Calculated properties

At the r2SCAN level, Ga3HfSc (space group Cmcm, no. 63) shows a bare Drude plasma energy of 4.41 eV, a minimum unscreened ħω_p over polarizations of 3.08 eV, a lowest plasmon frequency of 15.86 eV, a solar absorptivity of the opaque material of 45 %, a visible light transmission (VLT) through a 10 nm film of 25 % and a spectral width of the hyperbolic regime of 0.00 eV. At the r2SCAN level, Ir6Hf3InMg2 (space group Immm, no. 71) shows a density of states within about 0.4 eV of the Fermi energy of 0.246 states/eV per atom, a max. Γ phonon freq. (computed cell) of 314.4 cm-1 and a MgHfIr2–InHfIr2 mixing energy (Fm-3m endmembers as reference) of 18.84 meV per atom. At the r2SCAN level, BaYSi4 (space group Pbam) shows a Ba 5p orbital occupancy per atom of 6.0, a barium 5p band centre (filled states only, Fermi level at zero) of -13.66 eV, an Y 4d orbital occupancy per atom of 2.4, an yttrium 4d band centre (filled states only, Fermi level at zero) of -2.45 eV, a Si 3p orbital occupancy per atom of 3.0 and a silicon 3p band centre (filled states only, Fermi level at zero) of -3.75 eV. According to HSE06, LaBiTc2O10 (space group P1) has a theoretical band gap of 3.2 eV.